Cu12Zn3Ge (P4/mmm) was studied in r²SCAN, where its volume equals 12.0 Å³ per atom.
GaGeAsS (P3m1, #156) (absolute temperature 600 K) was studied in r²SCAN+rVV10, where its frequency below which heat is carried (50%) equals 64 cm-1 and its frequency below which heat is carried (90%) equals 122 cm-1.
zinc-blende GaP (F-43m) was studied in a model fitted to full electron-phonon transport (PBEsol, on bands fitted to HSE06's), where its best power factor with electrons, as a mean over directions, by a model fitted to full matrix elements equals 45 μW/(cm K²).
SrRuO3 (P6_3/mmc, #194) was studied in r²SCAN, where its absorption of a small sphere in water (400 to 700 nm) equals 11 μm²/μm³ and its absorption of a small sphere in water (700 to 1350 nm) equals 13 μm²/μm³.